DFT results

- Nb2Si in I4/mcm: r2SCAN a-axis resistivity at 300 K 57 uOhm cm, c-axis resistivity at 300 K 30 uOhm cm
- B11 AgZr: r2SCAN a-axis resistivity at 300 K 15 uOhm cm, c-axis resistivity at 300 K 18 uOhm cm